First-principles data

Co3 Fe3 Ni5 Pd1 (space group Pmm2) (at 12 GPa) was studied in DFT (r2SCAN), where its electronic DOS in a window of about ±0.4 eV centered on the Fermi energy equals 0.574 states/eV per atom, its spin polarisation near the Fermi level equals -54.83 % and its largest local magnetic moment (spin contribution) equals 3.046 Bohr magnetons.
Within DFT (r2SCAN), Fe4Co7Pt3 (space group P4mm) is found to have an electronic DOS in a window of about ±0.4 eV centered on the Fermi energy of 0.525 states/eV per atom, a spin polarisation near the Fermi level of -52.24 % and a largest local magnetic moment (spin contribution) of 2.953 Bohr magnetons.
Within DFT (LDA), Zn substituting for Ga in Ca5InGa2 (space group I4/mcm) (25% Zn) is found to have an electronic DOS in a window of about ±0.4 eV centered on the Fermi energy of 0.873 states/eV per atom.
C-site Si (Si_C) (site 5 of 5) in ordered Ta₀.₂Nb₁.₈C (space group P3m1) (20% Si) was studied in optB88-vdW, where its electronic DOS in a window of about ±0.4 eV centered on the Fermi energy equals 0.563 states/eV per atom.
W2MoSiC4 (space group P3m1) (P3m1 order with 30% unlike pairs) was studied in LAK, where its electronic DOS in a window of about ±0.4 eV centered on the Fermi energy equals 0.478 states/eV per atom.
Within hybrid DFT (HSE06), a neutral P interstitial in SrRh2P2 (space group I4/mmm) (25-atom cell) is found to have an electronic DOS in a window of about ±0.4 eV centered on the Fermi energy of 0.485 states/eV per atom.
As1 Mn3 Ni1 (space group P4̄m2) was studied in hybrid DFT (HSE06), where its electronic DOS in a window of about ±0.4 eV centered on the Fermi energy equals 0.287 states/eV per atom and its largest local magnetic moment (spin contribution) equals 4.523 Bohr magnetons.
Al1 Cu1 Sc2 (space group P4/mmm) was studied in DFT (r2SCAN), where its electronic DOS in a window of about ±0.4 eV centered on the Fermi energy equals 0.633 states/eV per atom.
A neutral W vacancy defect (Vac_W) in Ni4 Pd1 W1 (space group F4̄3m) (24-atom cell) was studied in HSE12, where its electronic DOS in a window of about ±0.4 eV centered on the Fermi energy equals 0.483 states/eV per atom.
Within DFT (r2SCAN), a neutral Ga vacancy defect (Vac_Ga) in Al4 Ga2 La1 Pd1 (space group P4/mmm) (32-atom cell) is found to have an electronic DOS in a window of about ±0.4 eV centered on the Fermi energy of 0.266 states/eV per atom.
Within BEEF-vdW, N4 Pb1 Si3 Ti8 (space group R3̄m) is found to have an electronic DOS in a window of about ±0.4 eV centered on the Fermi energy of 0.732 states/eV per atom.
Within r2SCAN+D4, O substituting for N (site 4 of 5) in In3Ga3N5As (space group Cm) (1 in 15) is found to have an electronic DOS in a window of about ±0.4 eV centered on the Fermi energy of 0.050 states/eV per atom.
D022 Pd₃In was studied in DFT (r2SCAN) (remark: doubtful: the average over energy may be far from the value at the Fermi level itself, and can even change the other way), where its electronic DOS in a window of about ±0.4 eV centered on the Fermi energy equals 0.487 states/eV per atom.
Within DFT (r2SCAN), Ti-site Ta (Ta_Ti) in Al2 Ti1 (space group I4₁/amd) (1 in 8) is found to have an electronic DOS in a window of about ±0.4 eV centered on the Fermi energy of 0.428 states/eV per atom.
B20 PtAl was studied in optB88-vdW, where its electronic DOS in a window of about ±0.4 eV centered on the Fermi energy equals 0.235 states/eV per atom.
ordered Ta₂.₇₅Nb₀.₂₅Cr (space group Pm3̄m) was studied in DFT (r2SCAN), where its electronic DOS in a window of about ±0.4 eV centered on the Fermi energy equals 1.188 states/eV per atom and its formation energy referenced to the Fm3̄m phases of Nb₃Cr and Ta₃Cr equals -6.315 meV per atom.